According to r2SCAN+rVV10, intermetallic Y3Ru2 (space group #139) has a hull distance of 0.0 meV per atom, an energy of cohesion of 5.60 eV/atom, a density of states at the Fermi energy of 0.44 per eV per atom, a γ_band of 5.20 mJ/(mol K²) and a volumetric mass density of 6.93 g cm⁻³.

At the DFT-r2SCAN level, the lanthanum chromium zirconium nitride LaCrZr2N4 (space group #63) shows a hull distance of 64 meV per atom, an energy of cohesion of 6.27 eV/atom, a density of states at the Fermi energy of 0.25 per eV per atom, a γ_band of 4.72 mJ/(mol K²) and a volumetric mass density of 6.82 g cm⁻³.

According to DFT-r2SCAN, Ga2Ir2MnTi2Mg (space group #115) has a hull distance of 35 meV per atom, an energy of cohesion of 4.90 eV/atom, a density of states at the Fermi energy of 0.10 per eV per atom, a γ_band of 1.84 mJ/(mol K²), a volumetric mass density of 9.86 g cm⁻³ and a formation energy with SOC of -0.619 eV/atom.

At the DFT-r2SCAN level, the yttrium platinum copper phosphide Y2Pt4CuP3 (space group #115) shows a hull distance of 142 meV per atom, an energy of cohesion of 5.47 eV/atom, a density of states at the Fermi energy of 0.44 per eV per atom, a γ_band of 10.4 mJ/(mol K²), a volumetric mass density of 10.95 g cm⁻³ and a formation energy with SOC of -0.951 eV/atom.